At the r2SCAN level, interstitial F in Co7Ga3 (C2/m) (remark: with a doubt in its output) shows a binding energy E<sub>b</sub> of one inserted F atom of -0.69 eV.